Computed values

crystal  space group  theory  remark  result
Ca2ZnAs2  Cmc21  r²SCAN  -  V_zz at the Zn nucleus -2.65 ×10²¹ V/m²; EFG asymmetry parameter η at the Zn site 0.95; Zn NQCC (absolute value) 7.82 MHz; highest NQR transition frequency for Zn 2.08 MHz
TiNbAl2  P4/mmm  LDA  -  density of states N(E) averaged over approximately E_F ± 0.2 eV 0.639 states/eV per atom; average Fermi velocity 4.359 10⁵ m/s
Sr2ErCu2GaO7  Ima2  r²SCAN  4f levels left out  E above hull 2 meV atom⁻¹; ρ 6.49 g cm⁻³; net moment of the non-4f electrons 0.00 μB per formula unit
ScInS2  P-3m1  PET-MAD-S 1.6 (machine-learned potential)  -  ΔH_f -1.5 eV/atom